First-principles data

Formula	Space group	Theory	Formation energy [eV per atom]
Y4MgCu	F-43m	DFT-r2SCAN	-0.11
BaHfSe3	P21/c	DFT-r2SCAN	-1.90